First-principles data

When tetragonal MgPd₇As₂ (space group I4/mmm) is calculated with r²SCAN, the plasma frequency along the a axis is 4.0 eV and the c-axis plasma frequency is 4.4 eV.
When A7 phosphorus (space group R3̄m) is calculated with r²SCAN, the intraband plasma frequency Ω_p is 3.2 eV, the Fermi velocity v_F (rms) is 0.67 ×10⁶ m/s, the logarithmic average phonon frequency ω_log is 21 meV, the coupling-weighted RMS phonon energy is 28 meV, the Eliashberg function moment 2∫ω α²F(ω) dω is 370 meV² and the energy below which phonons contribute 50% of the EPC constant λ is 22 meV.
We ran r²SCAN on tetragonal CaIr₂Ge₂ (space group I4/mmm) and found that its plasma frequency along the a axis is 3.9 eV and its c-axis plasma frequency is 5.2 eV.
We ran PBEsol with spin–orbit coupling on HfCuGe2 (space group P4/nmm) and found that its intraband plasma frequency Ω_p is 4.7 eV, its Fermi velocity v_F (rms) is 0.57 ×10⁶ m/s, its D(E_F) including both spins is 0.41 per eV per atom, its λ is 0.42, its λ_tr is 0.42 and its energy below which phonons contribute 50% of the transport coupling constant λ_tr is 17 meV.
When L12 ZrPt3 (space group Pm-3m) is calculated with r²SCAN, the intraband plasma frequency Ω_p is 2.3 eV, the Fermi velocity v_F (rms) is 0.53 ×10⁶ m/s, the D(E_F) including both spins is 0.12 per eV per atom, the λ is 0.06, the λ_tr is 0.06 and the energy below which phonons contribute 50% of the transport coupling constant λ_tr is 14 meV.
When hexagonal ScTe (scandium monotelluride) (space group P6₃/mmc) is calculated with r²SCAN, the plasma frequency along the a axis is 2.5 eV and the c-axis plasma frequency is 1.7 eV.
We ran r²SCAN on hexagonal GaZr₃N₂ (space group P6₃/mmc) and found that its plasma frequency along the a axis is 3.1 eV and its c-axis plasma frequency is 3.0 eV.
We ran r²SCAN on BaSrSi2 (space group Amm2) and found that its intraband plasma frequency Ω_p is 2.0 eV, its Fermi velocity v_F (rms) is 0.42 ×10⁶ m/s, its logarithmic average phonon frequency ω_log is 17 meV, its coupling-weighted RMS phonon energy is 22 meV, its Eliashberg function moment 2∫ω α²F(ω) dω is 80 meV² and its energy below which phonons contribute 50% of the EPC constant λ is 20 meV.
When hexagonal CaZn₅ (space group P6/mmm) is calculated with r²SCAN, the intraband plasma frequency Ω_p is 6.3 eV, the Fermi velocity v_F (rms) is 0.92 ×10⁶ m/s, the D(E_F) including both spins is 0.31 per eV per atom, the λ is 0.44, the λ_tr is 0.42 and the energy below which phonons contribute 50% of the transport coupling constant λ_tr is 12 meV.
When Pd3Te2 (space group R32) is calculated with PBEsol with spin–orbit coupling, the intraband plasma frequency Ω_p is 3.7 eV, the Fermi velocity v_F (rms) is 0.58 ×10⁶ m/s, the logarithmic average phonon frequency ω_log is 13 meV, the coupling-weighted RMS phonon energy is 16 meV, the Eliashberg function moment 2∫ω α²F(ω) dω is 45 meV² and the energy below which phonons contribute 50% of the EPC constant λ is 14 meV.
We ran PBEsol with spin–orbit coupling on rhombohedral Y₂VIr₃ (space group R3̄m) and found that its intraband plasma frequency Ω_p is 4.1 eV, its Fermi velocity v_F (rms) is 0.41 ×10⁶ m/s, its D(E_F) including both spins is 0.66 per eV per atom, its λ is 0.36, its λ_tr is 0.35 and its energy below which phonons contribute 50% of the transport coupling constant λ_tr is 18 meV.
We ran r²SCAN on orthorhombic BaPdSb₂ (space group Cmcm) and found that its plasma frequency along the a axis is 3.7 eV, its ħω_p,b is 2.0 eV and its c-axis plasma frequency is 4.3 eV.
We ran r²SCAN on NdNiSn (space group Pnma) and found that its intraband plasma frequency Ω_p is 2.8 eV, its Fermi velocity v_F (rms) is 0.29 ×10⁶ m/s, its D(E_F) including both spins is 0.82 per eV per atom, its λ is 0.53, its λ_tr is 0.55 and its energy below which phonons contribute 50% of the transport coupling constant λ_tr is 11 meV.
When cubic SrIrP (space group P2₁3) is calculated with PBEsol with spin–orbit coupling, the intraband plasma frequency Ω_p is 2.3 eV, the Fermi velocity v_F (rms) is 0.44 ×10⁶ m/s, the logarithmic average phonon frequency ω_log is 16 meV, the coupling-weighted RMS phonon energy is 25 meV, the Eliashberg function moment 2∫ω α²F(ω) dω is 160 meV² and the energy below which phonons contribute 50% of the EPC constant λ is 15 meV.
We ran r²SCAN on AlB2-type BaGa₂ and found that its intraband plasma frequency Ω_p is 2.9 eV, its Fermi velocity v_F (rms) is 0.39 ×10⁶ m/s, its logarithmic average phonon frequency ω_log is 10 meV, its coupling-weighted RMS phonon energy is 13 meV, its Eliashberg function moment 2∫ω α²F(ω) dω is 89 meV² and its energy below which phonons contribute 50% of the EPC constant λ is 9.4 meV.
When BaAu (space group Pnma) is calculated with r²SCAN, the intraband plasma frequency Ω_p is 2.9 eV, the Fermi velocity v_F (rms) is 0.40 ×10⁶ m/s, the logarithmic average phonon frequency ω_log is 6.3 meV, the coupling-weighted RMS phonon energy is 7.5 meV, the Eliashberg function moment 2∫ω α²F(ω) dω is 20 meV² and the energy below which phonons contribute 50% of the EPC constant λ is 6.4 meV.
When tetragonal Ta₂Te (space group P4/nmm) is calculated with r²SCAN, the intraband plasma frequency Ω_p is 2.2 eV, the Fermi velocity v_F (rms) is 0.21 ×10⁶ m/s, the logarithmic average phonon frequency ω_log is 11 meV, the coupling-weighted RMS phonon energy is 13 meV, the Eliashberg function moment 2∫ω α²F(ω) dω is 210 meV² and the energy below which phonons contribute 50% of the EPC constant λ is 10 meV.
We ran r²SCAN on Sc4GeSe3 (space group I4/mmm) and found that its plasma frequency along the a axis is 4.5 eV and its c-axis plasma frequency is 3.6 eV.
We ran r²SCAN on LaNi2Si (space group R-3m) and found that its intraband plasma frequency Ω_p is 5.0 eV, its Fermi velocity v_F (rms) is 0.56 ×10⁶ m/s, its logarithmic average phonon frequency ω_log is 14 meV, its coupling-weighted RMS phonon energy is 20 meV, its Eliashberg function moment 2∫ω α²F(ω) dω is 140 meV² and its energy below which phonons contribute 50% of the EPC constant λ is 16 meV.
When PrNiGa2 (space group Cmmm) is calculated with r²SCAN, the intraband plasma frequency Ω_p is 4.4 eV, the Fermi velocity v_F (rms) is 0.49 ×10⁶ m/s, the logarithmic average phonon frequency ω_log is 12 meV, the coupling-weighted RMS phonon energy is 14 meV, the Eliashberg function moment 2∫ω α²F(ω) dω is 130 meV² and the energy below which phonons contribute 50% of the EPC constant λ is 12 meV.
We ran r²SCAN on hcp Ag (space group P63/mmc) and found that its intraband plasma frequency Ω_p is 9.3 eV, its Fermi velocity v_F (rms) is 1.46 ×10⁶ m/s, its D(E_F) including both spins is 0.26 per eV per atom, its λ is 0.15, its λ_tr is 0.14 and its energy below which phonons contribute 50% of the transport coupling constant λ_tr is 12 meV. When Ag (Fm-3m) is measured, the plasma energy is 9.1 eV (Drude model parameter) and the electron–phonon coupling constant is 0.13 (recommended thermodynamic lambda).
We ran GGA-PBEsol on cubic NbMnCo₄ (space group F4̄3m) and found that its plasma frequency of the majority-spin carriers is 2.3 eV, its majority-spin DOS at E_F is 0.31 per eV per atom, its λ_ep for majority-spin carriers is 0.21, its λ_tr (majority spin) is 0.22, its ħω_p (minority spin) is 2.0 eV and its density of states at the Fermi energy in the minority spin channel is 0.92 per eV per atom.
When tetragonal ErZn₁₂ (space group I4/mmm) is calculated with r²SCAN, the intraband plasma frequency Ω_p is 5.9 eV, the Fermi velocity v_F (rms) is 1.09 ×10⁶ m/s, the D(E_F) including both spins is 0.17 per eV per atom, the λ is 0.29, the λ_tr is 0.30 and the energy below which phonons contribute 50% of the transport coupling constant λ_tr is 12 meV.
We ran GGA-PBEsol on tetrataenite (FeNi) and found that its plasma frequency of the majority-spin carriers is 5.1 eV, its majority-spin DOS at E_F is 0.23 per eV per atom, its λ_ep for majority-spin carriers is 0.10, its λ_tr (majority spin) is 0.084, its ħω_p (minority spin) is 3.9 eV and its density of states at the Fermi energy in the minority spin channel is 0.40 per eV per atom.